PBEsol gives Mn6Ga2C in Fm-3m (remark: other calculations of this phase find no net moment) a total spin moment per formula unit of 11.38 μB. r2SCAN gives LiGaSi$_{2}$O$_{6}$ clinopyroxene in C2/c, monoclinic a total spin moment per formula unit of 0.00 μB.